A neutral Si vacancy (5-fold site) in Y2Pd4ZnSi3 [P-4m2] (30-atom cell, from the pure elements) was studied in DFT-r2SCAN, where its E_f equals 1.75 eV.